## Cs3Bi3O8 [P-3m1]
r²SCAN+D3 results
ΔH_f: -1.24 eV atom⁻¹

## Zr2P2S [P-3m1]
r²SCAN+rVV10 results
ΔH_f: -1.11 eV atom⁻¹